DFT results

Mn3Sn (Pm-3n) by r²SCAN -> modulus of the Mn atomic spin moment with SO coupling 3.71 Bohr magnetons, net μ_spin (SOC) 3.83 μB per formula unit
TlCuNpBr6 (P-31c) by r2SCAN+U+rVV10 -> modulus of the Np atomic spin moment with SO coupling 2.84 Bohr magnetons, net μ_spin (SOC) 2.88 μB per formula unit
HfFeSb (F-43m) by r²SCAN -> modulus of the Hf atomic spin moment with SO coupling 0.27 Bohr magnetons, modulus of the Fe atomic spin moment with SO coupling 1.52 Bohr magnetons, net μ_spin (SOC) 1.00 μB per formula unit
Ni2PdPtTe6 (R3) by r²SCAN -> modulus of the Ni atomic spin moment with SO coupling 0.32 Bohr magnetons
NiIr2F9 (P321) by r2SCAN+U -> modulus of the Ni atomic spin moment with SO coupling 1.75 Bohr magnetons, net μ_spin (SOC) 1.98 μB per formula unit
Ni3Ir (Pm-3m) by r²SCAN -> modulus of the Ni atomic spin moment with SO coupling 0.90 Bohr magnetons, modulus of the Ir atomic spin moment with SO coupling 0.67 Bohr magnetons, net μ_spin (SOC) 3.23 μB per formula unit
TaMoFe4 (P-3m1) by r²SCAN -> modulus of the Ta atomic spin moment with SO coupling 0.34 Bohr magnetons, modulus of the Mo atomic spin moment with SO coupling 0.24 Bohr magnetons, net μ_spin (SOC) 9.58 μB per formula unit
Rb2SrPuO4 (P2/m) by r²SCAN -> modulus of the Pu atomic spin moment with SO coupling 3.37 Bohr magnetons